Simulation summary

## α-YSF (P4/nmm)
DFT (r2SCAN) results
m_h* (Fröhlich model): 0.80 m_e
electron effective mass in the Fröhlich model: 0.43 m_e

## B1 MgS
DFT (r2SCAN) results
m_h* (Fröhlich model): 1.1 m_e
electron effective mass in the Fröhlich model: 0.35 m_e